Calculations on ThFe2Si2 [I4/mmm] with r²SCAN (remark: metallic, and in good metals electrons carry most of the heat) yield a K/μ of 1.63, a longitudinal elastic wave velocity (vl) of 5.33 km/s, a sound velocity vT (shear mode) of 3.09 km/s, an average sound speed v_avg of 3.43 km/s, a Debye characteristic temperature of 402 K and a minimum lattice thermal conductivity κ_min of 0.99 W/m-K.

With r²SCAN, we obtain for SrNi4Sb2 [R-3m] (remark: metallic, and in good metals electrons carry most of the heat) a K/μ of 3.58, a longitudinal elastic wave velocity (vl) of 4.14 km/s, a sound velocity vT (shear mode) of 1.87 km/s, an average sound speed v_avg of 2.11 km/s, a Debye characteristic temperature of 240 K and a minimum lattice thermal conductivity κ_min of 0.64 W/m-K.

Calculations on platinum chromium telluride (PtCr2Te6) [P-31m] with r2SCAN+rVV10 (remark: metallic, and in good metals electrons carry most of the heat) yield a K/μ of 3.03, a longitudinal elastic wave velocity (vl) of 2.72 km/s, a sound velocity vT (shear mode) of 1.30 km/s, an average sound speed v_avg of 1.47 km/s, a Debye characteristic temperature of 147 K and a minimum lattice thermal conductivity κ_min of 0.34 W/m-K.

With r2SCAN+U, we obtain for NaCo3(HAsO4)2(AsO4) [C2/c] a K/μ of 2.52, a longitudinal elastic wave velocity (vl) of 6.07 km/s, a sound velocity vT (shear mode) of 3.09 km/s, an average sound speed v_avg of 3.46 km/s, a Debye characteristic temperature of 463 K and a minimum lattice thermal conductivity κ_min of 1.4 W/m-K.

With r²SCAN, we obtain for the Mn-Rh-Pt compound Mn4Rh3Pt [R-3m] (remark: metallic, and in good metals electrons carry most of the heat) a K/μ of 2.14, a longitudinal elastic wave velocity (vl) of 5.20 km/s, a sound velocity vT (shear mode) of 2.79 km/s, an average sound speed v_avg of 3.12 km/s, a Debye characteristic temperature of 382 K and a minimum lattice thermal conductivity κ_min of 1.0 W/m-K.

With r²SCAN, we obtain for K2EuWO4(PO4) [Ibca] a K/μ of 2.38, a longitudinal elastic wave velocity (vl) of 4.31 km/s, a sound velocity vT (shear mode) of 2.24 km/s, an average sound speed v_avg of 2.50 km/s, a Debye characteristic temperature of 293 K and a minimum lattice thermal conductivity κ_min of 0.76 W/m-K.

With r²SCAN, we obtain for the Mn-Au compound MnAu3 [Pmmn] (remark: metallic, and in good metals electrons carry most of the heat) a K/μ of 4.38, a longitudinal elastic wave velocity (vl) of 3.35 km/s, a sound velocity vT (shear mode) of 1.40 km/s, an average sound speed v_avg of 1.59 km/s, a Debye characteristic temperature of 184 K and a minimum lattice thermal conductivity κ_min of 0.52 W/m-K.

With r²SCAN, we obtain for the Fe-Ru-Pt-Ga compound FeRuPtGa [F-43m] (remark: metallic, and in good metals electrons carry most of the heat) a K/μ of 3.18, a longitudinal elastic wave velocity (vl) of 4.96 km/s, a sound velocity vT (shear mode) of 2.33 km/s, an average sound speed v_avg of 2.63 km/s, a Debye characteristic temperature of 326 K and a minimum lattice thermal conductivity κ_min of 0.93 W/m-K.